Simulation summary

Formula & Symmetry & Case & Theory & Result \\
\hline
CaLiI$_{3}$ & R-3c & temperature: 300 & PET-OMAD, anharmonic (SCPH) (on a structure that the potential relaxed and DFT didn't) & static ω$_{min}$ in the supercell (SCPH, ML potential, T = 300 K) -43 cm^-1; SCPH static frequency of the lowest cell-doubling phonon at 300 K with an MLIP -30 cm^-1; σ^A(300 K) from SCPH using an ML potential 0.58 \\
Be$_{6}$Li$_{6}$K$_{8}$GeF$_{30}$ & P3 & - & r²SCAN, of the electrons alone, at long wavelengths & birefringence Δn 0.011; index of refraction 1.310 \\
InAlCTe & R3m & (11-20) surface, 3.9 Å film & HSE06@PBE & theoretical minimum direct band gap 2.299 eV \\
KPt$_{5}$C$_{11}$N$_{11}$ & C2 & - & r2SCAN meta-GGA & mass per unit volume 4.18 g/cm³; E$_{hull}$ (compound itself excluded from the hull) 178 meV/atom; cohesive energy (E$_{coh}$) 5.80 eV atom⁻¹ \\